Simulation summary

[r2SCAN meta-GGA] CaCd₂ZnSe₄ [No. 160]: unit cell volume (hexagonal axes) = 689.2 Å³, number of formula units Z = 3, volume per atom = 28.71 Å³
[r²SCAN+rVV10] Cs₂Sn₂O₃ [No. 199]: unit cell volume = 707.0 Å³, number of formula units Z = 4